Computed values

At the hybrid DFT (HSE06) level, MgSr4Ba5(1 0 1) surface [#123] (slab thickness = 17.2 Å) (remark: doubtful: it includes the strain energy of another functional's geometry) shows a surface energy of 0.41 J/m2. According to r2SCAN+rVV10, InAuSe2(1 0 3) surface [#121] (Se-terminated, with In beneath) has a surface energy of 0.44 J/m2. At the DFT (r2SCAN) level, the (102) surface of CuTaS3 [Pnma] (ending in S over S) shows a surface energy of 0.29 J/m2. According to r2SCAN+U, the (1 0 -3) surface plane of mangangordonite (MnAl2(PO4)2(OH)2·8H2O) (terminated by 2 O, with O2H6 beneath) has a surface energy of 0.43 J/m2. According to DFT (r2SCAN), the (110) surface of chalcopyrite GaAlAs2 [I-42d] (6.0 Å film) has a surface energy of 0.84 J/m2. According to DFT-PBEsol, GaNi(1 0 0) surface [#198] (treated as non-magnetic) has a surface energy of 1.62 J/m2. According to DFT (r2SCAN), Ti3PbO7(0 1 0) surface [#11] has a surface energy of 0.77 J/m2. At the DFT (r2SCAN) level, the (112) surface of Hf3Pd3Al2 [C2/m] (remark: perhaps lowered by a distortion) shows a surface energy of 1.67 J/m2.